Q: What does r2SCAN+rVV10 and r2SCAN give for tetragonal Cd4MgTe5 (space group I-4m2, #119)?
A: The elastic constant (C11) is 63.7 GPa, the elastic constant (C12) is 25.3 GPa, the elastic constant (C13) is 36.3 GPa, the elastic constant (C33) is 51.7 GPa, the elastic constant (C44) is 19.1 GPa and the elastic constant (C66) is 8.0 GPa.

Q: What does r²SCAN give for monoclinic AsGe3NiPd3 (space group Pm, #6)?
A: The energy of formation is -0.34 eV per atom.

Q: What does r²SCAN give for the (110) surface of Nb2Pd3S8 (space group Pbam) (ending in Pd over S, S and Nb)?
A: The outer atoms move out from slab middle (Pd) is -0.07 Å.

Task: estimate the r2SCAN+rVV10 result for a-Al–Hf–Si–O–N (29 at.% Al, 9.1 at.% Hf, 3.3 at.% Si, 38.6 at.% O and 19.9 at.% N) (remark: a learned potential made the glass).
Answer: electronic dielectric constant 3.81 and static dielectric constant 12.7